formula & method & shear modulus (VRH average) [GPa] & Young's modulus E in the Hill approximation [GPa] & stiffness matrix element C11 [GPa] & stiffness matrix element C12 [GPa] & stiffness matrix element C44 [GPa] & measured \\
\hline
B1 zinc(II) oxide & PBEsol & 69.21 & 184.8 & 257.4 & 151.9 & 83.03 & ZnO (P63mc): shear modulus 44.2 GPa; ZnO (hexagonal, P63mc): Young's modulus 122 GPa (polycrystal, 293 K) \\